We ran PBEsol+DMFT at 600 K on Sr7Ru8O24 [No. 123] (double counting: following, bands: pbesol, kelvin: 600) and found that its magnetic ions' share of the states at the poorer edge of the gap by DMFT, taken as 0 if there is no gap or a wide band sets it is 0.00 %.
We ran DFT-r2SCAN on K2FePu3O12 [No. 12] and found that its electron mass (at 19° from the normal to the ab plane) is 3.9 m_e, its electron mass (along b) is 6.3 m_e and its electron mass (at 19° from a) is 15 m_e.
We ran Eliashberg theory (on r2SCAN's linear response, with PBEsol's spin-orbit correction) on V6IrSi [No. 210] and found that its Sommerfeld coefficient γ in r2SCAN, with any correction for spin-orbit coupling is 24.45 mJ/(mol K²), its superconducting temperature by anisotropic Eliashberg theory in r2SCAN, with any correction for spin-orbit coupling is 2.5 K, its electron-phonon coupling λ is 0.52, its superconducting temperature by isotropic Eliashberg theory is 2.5 K, its spread of the superconducting gap over the Fermi surface in r2SCAN, with any correction for spin-orbit coupling is 16 % and its London penetration depth without defects in r2SCAN, with any correction for spin-orbit coupling is 99 nm.
When Sr2Au5Ga3 [Ibam] is calculated with DFT-r2SCAN, the states at the Fermi level is 0.38 per eV per atom.
When a Pb antisite on the Zr site in Pb4ZrTi3O12 [No. 107] is calculated with r2SCAN with HSE06 band edges, the emission width at 300 K (hole capture at charge -2) is 0.60 eV.
We ran r2SCAN+rVV10 on BaNbS4 [No. 15] and found that its plasma frequency is 1.00 eV, its rms Fermi velocity is 2.18 ×10⁵ m/s, its resistivity times mean free path is 115 ×10⁻¹⁶ Ω m², its lowest plasma frequency is 0.56 eV, its highest plasma frequency is 1.41 eV and its resistivity times mean free path along best axis is 64.2 ×10⁻¹⁶ Ω m².
We ran r2SCAN+U on Sc2TiVO6 [No. 146] (temperature: 300 K) and found that its lattice thermal conductivity (a) is 12 W/(m K), its lattice thermal conductivity (b) is 12 W/(m K) and its lattice thermal conductivity (c) is 12 W/(m K).
We ran DFT-r2SCAN on Sc8RhIn3 [No. 186] and found that its absorption of a small sphere in water (400 to 700 nm) is 18 μm²/μm³ and its absorption of a small sphere in water (700 to 1350 nm) is 4.6 μm²/μm³.
We ran DFT-r2SCAN on Ta12W [No. 166] and found that its field gradient Vzz (W) is 17.3 ×10²¹ V/m² and its field gradient's asymmetry (W) is 0.00.
When MnP-type FeP [No. 62] is calculated with DFT-r2SCAN, the elastic constant (C11) is 386 GPa, the elastic constant (C12) is 64.4 GPa, the elastic constant (C13) is 85.8 GPa, the elastic constant (C22) is 274 GPa, the elastic constant (C23) is 100 GPa and the elastic constant (C33) is 386 GPa.
When Rb4CaCe3S8 [No. 166] is calculated with r2SCAN+rVV10, the spin polarisation of current is 100 %.
When MgZn2S3 [No. 36] is calculated with G0W0@r2SCAN, the theoretical excess of the least direct gap over the band gap by G0W0, before the exciton is 0.00 eV.